At the HISS level, Sn2InAg (P4/mmm, tetragonal) (remark: without LO-TO splitting) shows a highest phonon wavenumber at q = 0 (without LO–TO splitting) of 106 1/cm.